DFT results

MACE-MPA-0 (machine-learned potential) gives NO₂Zr₆ in Pnnm a formation energy of -1.64 eV/atom. r2SCAN+SOC gives Ga₂InLaPd in I4̄m2 a formation energy of -0.73 eV/atom. r2SCAN+rVV10 predicts that C₁₄H₁₂BClN₂O₂ in C2/m has a formation energy of -0.23 eV/atom. revTPSS predicts that Ir₅NbV₂ in Amm2 (remark: doubtful: it includes the strain energy of another functional's geometry) has a formation energy of -0.48 eV/atom. DFT (r2SCAN) predicts that Rh₄Si₄Sr in P4₂/nmc has a formation energy of -0.83 eV/atom. r2SCAN+rVV10 gives Cs5BiO in Immm a formation energy of -0.81 eV/atom. PET-OMat-S (machine-learned potential) predicts that Au₉MnTi₂ in P4/mmm has a formation energy of -0.12 eV/atom. DFT (r2SCAN) predicts that CaFe4B4 in P42/n has a formation energy of -0.26 eV/atom. DFT (r2SCAN) predicts that BaPt₂ in P6/mmm has a formation energy of -0.85 eV/atom. DFT (r2SCAN) gives AlTi₂V in Cmcm a formation energy of -0.29 eV/atom. DFT (r2SCAN) predicts that Co₈HfSc₃ in R3m has a formation energy of -0.27 eV/atom. DFT (r2SCAN) gives B₃N₆NaSr₄ in Im3̄m a formation energy of -1.26 eV/atom. DFT (r2SCAN) gives Sc2Pd3Ag3 in P63/mmc a formation energy of -0.53 eV/atom. DFT (r2SCAN) gives SiTi₈ in Cmmm a formation energy of -0.20 eV/atom. HSEsol predicts that LiMg₅RbTe₈Zn₂ in Cm has a formation energy of -0.89 eV/atom. PET-OMat-S (machine-learned potential) gives Al2In2P2AsSb in P1 a formation energy of -0.31 eV/atom.